According to MACE-MPA-0 (machine-learned potential), NiCoMn<sub>2</sub>Sb<sub>2</sub> (No. 160) has a unit-cell volume (hexagonal axes) of 306.8 Å³ and a number of formula units Z of 3.

According to MACE-MPA-0 (machine-learned potential), ordered Zn<sub>0.75</sub>Cd<sub>0.25</sub>Te (No. 215) has a volume of the conventional unit cell (8 atoms) of 252.0 Å³.

According to DFT-PBE, ZnCdTe<sub>2</sub> (No. 160) has a volume of the conventional unit cell (hexagonal axes) of 393.8 Å³ and a number of formula units Z of 3.

At the DFT-r2SCAN level, In<sub>2</sub>MgN (No. 194) shows a volume of the unit cell (8 atoms) of 146.2 Å³.

According to DFT-r2SCAN, HgSrSbH (No. 156) has a cell volume V (4 atoms) of 96.08 Å³.

According to DFT-r2SCAN, PtGeTe (No. 198) has a volume of the unit cell (Z = 4) of 249.6 Å³.

At the r²SCANh level, ZrAuGa (F-43m) shows a volume of the conventional unit cell of 244.6 Å³ and a number of formula units Z of 4.

According to DFT-PBEsol, CuLuO<sub>3</sub> (No. 57) has a unit-cell volume of 230.4 Å³ and a number of atoms in the cell of 20.

According to DFT-r2SCAN, KNbS2 (P63/mmc) has a unit cell volume of 162.7 Å³ and a number of formula units Z of 2.

At the PET-OMat-S (machine-learned potential) level, Ir<sub>3</sub>PtSi<sub>4</sub> (No. 99) shows a unit cell volume (8 atoms) of 114.0 Å³.

According to r²SCAN+U, MnP<sub>4</sub>O<sub>11</sub> (No. 14) has a unit cell volume (Z = 4) of 887.7 Å³.

According to DFT-PBE, austenite (Fe) (remark: not the ground state) has a cell volume of 42.25 Å³, a number of atoms in the cell of 4 and a volume per atom of 10.56 Å³.